With GGA-PBE, we obtain for Sn₂Si₂SO₇ [Cm, no. 8] a unit cell volume of 322.7 Å³ and a number of atoms in the cell of 24.
With SevenNet-0 (machine-learned potential), we obtain for BaKGeO₃F [P-6m2, no. 187] a unit cell volume (7 atoms) of 155.9 Å³.
Calculations on Ca3CrSbO3 [P63/m] with r2SCAN+rVV10 yield a unit cell volume (Z = 2) of 288.5 Å³.
With r²SCAN, we obtain for Al₅In₂P₆As [R3m, no. 160] a unit cell volume (hexagonal axes) of 933.6 Å³, a number of formula units Z of 3 and a volume per atom of 22.23 Å³.
With r²SCAN, we obtain for ScZrNb2N4 [R-3m] a cell volume (hexagonal axes, Z = 3) of 267.4 Å³.
With r²SCAN, we obtain for PtAgBi2 [P-3m1] a unit cell volume of 98.14 Å³ and a number of formula units Z of 1.
With HSE, we obtain for GaK₂H₅ [P4/mmm, no. 123] (remark: doubtful: two programs disagree under PBEsol) a unit cell volume (8 atoms) of 124.5 Å³.
With r2SCAN+rVV10, we obtain for Bi24ZrSb7Te48 [Cm] a unit cell volume (160 atoms) of 5630 Å³.
With PBE+U, we obtain for VCrO₃F₂ [Cmcm, no. 63] a cell volume V of 412.7 Å³ and a number of formula units Z of 4.
Calculations on indium zinc sulfide [I-4, no. 82] with PET-OMAD-S (machine-learned potential) yield a volume of the unit cell (14 atoms) of 328.1 Å³ and a volume per atom of 23.44 Å³.
Calculations on Cd2Zn2S3Te [P3m1] with r²SCAN yield a cell volume V (8 atoms) of 196.3 Å³ and a volume per atom of 24.54 Å³.
With r2SCAN+rVV10, we obtain for Ta₂HfO₇ [P2₁/c, no. 14] a conventional cell volume (40 atoms) of 468.8 Å³ and a volume per atom of 11.72 Å³.
With HSE, we obtain for CdPdCaBa [R3m, no. 160] a cell volume (hexagonal axes, 12 atoms) of 397.8 Å³.
With HSE, we obtain for Ni₂Ru₄Sc₅Hf [I4/mmm, no. 139] a volume of the conventional unit cell (Z = 2) of 388.1 Å³ and a volume per atom of 16.17 Å³.
With PBEsol+D3, we obtain for AgNO2 [Imm2] a volume of the conventional unit cell (8 atoms) of 99.94 Å³ and a volume per atom of 12.49 Å³.
Calculations on Al₁₀Pd₂Sr [Cmcm, no. 63] with r²SCAN yield a unit cell volume of 887.1 Å³ and a number of atoms in the cell of 52.
With r²SCAN, we obtain for CaMoO4 [Cmcm] a cell volume V (Z = 4) of 353.1 Å³.
With r²SCAN, we obtain for cubic BaTiO3 [Pm-3m] a unit-cell volume of 64.27 Å³ and a number of formula units Z of 1.
With PET-MAD-S 1.6+D3(BJ) (machine-learned potential), we obtain for LiNaCs₂Ge₂F₁₂ [C2, no. 5] a unit cell volume of 627.7 Å³ and a number of atoms in the cell of 36.
Calculations on Ti₂CBi [R-3m, no. 166] with r²SCAN yield a volume of the unit cell (hexagonal axes, 12 atoms) of 193.6 Å³.
Calculations on V₄FeNiO₁₂ [C2, no. 5] with r²SCAN yield a volume of the unit cell of 471.6 Å³, a number of formula units Z of 2 and a volume per atom of 13.10 Å³.
With GGA-PBEsol, we obtain for Fr2AsOClF4 [I4mm] a volume of the unit cell (18 atoms) of 427.1 Å³ and a volume per atom of 23.73 Å³.
Calculations on GaFeNi₂ [Fm-3m, no. 225] with r²SCAN yield a volume of the unit cell (16 atoms) of 185.9 Å³.
With HSE, we obtain for In3PS3 [Cm] a unit cell volume of 380.8 Å³ and a number of atoms in the cell of 14.
Calculations on NiB2SiO6 [R-3] with r²SCAN yield a conventional cell volume (hexagonal axes, Z = 3) of 241.3 Å³ and a volume per atom of 8.045 Å³.
With r²SCAN, we obtain for Sc12SbAsSe10 [C2/m] a cell volume V (Z = 2) of 1004 Å³.
With r2SCAN+rVV10, we obtain for Sr₄Sb₂Se [Pbam, no. 55] a unit-cell volume (Z = 2) of 522.1 Å³.
Calculations on rock-salt LaSb [Fm-3m] with revPBE+D3 yield a conventional cell volume of 267.0 Å³ and a number of atoms in the cell of 8.
With r²SCAN, we obtain for RhLaSb [Pnma, no. 62] a cell volume V of 282.1 Å³ and a number of atoms in the cell of 12.
With GGA-PBEsol, we obtain for AlCoLu [Pnma, no. 62] a conventional cell volume (12 atoms) of 198.5 Å³ and a volume per atom of 16.54 Å³.
Calculations on PdLaAs [P-6m2, no. 187] with AM05 yield a cell volume V (3 atoms) of 65.98 Å³.
With GGA-PBEsol, we obtain for Pt2Ga2Al [P-3m1] a cell volume (Z = 1) of 80.35 Å³.